Calculated properties

monoclinic Eu₂GeSe₄ (P2₁/m) / r2SCAN+rVV10 / mass per unit volume: 6.10 g/cm^3; vs lab value: density 5.77 g/cm³ (β, monoclinic, 673 K, calculated from X-ray cell)
orthorhombic lithium tantalum selenide LiTa₂Se₄ (Pmma) / r2SCAN / mass per unit volume: 7.95 g/cm^3 / formation energy with respect to competing phases: -10 meV/atom / cohesive energy of the solid: 5.04 eV per atom / DOS(EF): 0.19 per eV per atom
amorphous Te₀.₆₆Sb₀.₂₇P₀.₀₇ / r2SCAN+rVV10 (remark: a learned potential made the glass) / mass density ρm: 5.720 g/cm^3 / Young's modulus (Y): 22.193 GPa / average coordination number: 2.593 / bond length averaged over all bonds: 2.843 angstrom / formation energy per atom: 0.049 eV per atom
CaCr6Sn (P21/m) / r2SCAN / mass per unit volume: 5.66 g/cm^3 / formation energy with respect to competing phases: 229 meV/atom / cohesive energy of the solid: 3.24 eV per atom / DOS(EF): 0.17 per eV per atom
Ho4GaS3 (Pm-3m) / PBEsol / mass per unit volume: 8.20 g/cm^3 / formation energy with respect to competing phases: -1 meV/atom / DOS(EF): 0.24 per eV per atom
tetragonal lithium iron nitride LiFe₄N₄ (I4/m) / r2SCAN / mass per unit volume: 4.70 g/cm^3 / formation energy with respect to competing phases: 43 meV/atom / cohesive energy of the solid: 4.57 eV per atom / DOS(EF): 0.14 per eV per atom
rhombohedral magnesium scandium aluminum oxide MgScAlO₄ (R3m) / r2SCAN / mass per unit volume: 3.54 g/cm^3 / formation energy with respect to competing phases: 54 meV/atom / cohesive energy of the solid: 6.33 eV per atom
monoclinic Na₂GeS₃ (P2₁/c) / r2SCAN+rVV10 / mass per unit volume: 2.61 g/cm^3 / formation energy with respect to competing phases: -10 meV/atom / cohesive energy of the solid: 3.59 eV per atom; vs lab value: density 2.51 g/cm³ (monoclinic)
orthorhombic copper iron vanadium oxide CuFeVO₅ (Pnnm) / r2SCAN / mass per unit volume: 3.86 g/cm^3 / formation energy with respect to competing phases: 8 meV/atom / cohesive energy of the solid: 5.25 eV per atom
cubic TiMoCrMn intermetallic (F4̄3m) / r2SCAN / mass per unit volume: 7.78 g/cm^3
orthorhombic rubidium barium manganese oxide RbBaMnO₄ (Pnma) / r2SCAN+U / mass per unit volume: 4.74 g/cm^3 / formation energy with respect to competing phases: -29 meV/atom
monoclinic zinc vanadium oxide ZnV₂O₆ (C2/c) / r2SCAN+U / mass per unit volume: 3.63 g/cm^3 / formation energy with respect to competing phases: 1 meV/atom; vs lab value: ZnV2O6 (C2): density 4350 kg/m³
hexagonal YGa₃ intermetallic (P6₃/mmc) / r2SCAN / mass per unit volume: 6.45 g/cm^3 / formation energy with respect to competing phases: 8 meV/atom / cohesive energy of the solid: 3.74 eV per atom / DOS(EF): 0.25 per eV per atom
rhombohedral tantalum vanadium fluoride TaVF₆ (R3̄m) / r2SCAN+U / mass per unit volume: 4.37 g/cm^3
monoclinic Tl₂LaP₂S₇ (C2/m) / r2SCAN+rVV10 / mass per unit volume: 4.59 g/cm^3
monoclinic AlGa₃SnSb₂Te (Cm) / r2SCAN / mass per unit volume: 5.099 g/cm^3 / average nearest-neighbour interatomic distance: 2.643 angstrom / unit cell dimension a: 8.727 angstrom / b: 8.733 angstrom / c-axis length: 7.568 angstrom / conventional unit cell angle β: 124.9 deg